DFT results

With DFT (r2SCAN), we obtain for rhombohedral Ca1 O4 Pu1 (space group #166) a magnetization of 0.31 T.

With DFT (r2SCAN), we obtain for trigonal La1 Sc2 (space group #164) a magnetization of 0.095 T and a DOS spin polarization at E_F of 6 %.

Calculations on hexagonal In3 Ni2 Ti3 (space group #189) with DFT (r2SCAN) yield a magnetization of 0.17 T and a DOS spin polarization at E_F of 24 %.

Calculations on monoclinic Ca1 K2 O12 Pu3 (space group #12) with DFT (r2SCAN) yield a magnetization of 0.16 T.

Calculations on triclinic F6 In1 Na2 V1 (space group #1) with r²SCAN+U yield a magnetization of 0.15 T.

With DFT (r2SCAN), we obtain for monoclinic Eu2 Mg1 O6 Ta1 (space group #14) a magnetization of 1.23 T and a DOS spin polarization at E_F of 100 %.

Calculations on tetragonal Al5 Co2 Zr1 (space group #139) with DFT (r2SCAN) yield a magnetization of 0.047 T and a DOS spin polarization at E_F of 18 %.

With DFT (r2SCAN), we obtain for monoclinic Cu1 N4 Na2 O12 (space group #14) a magnetization of 0.048 T.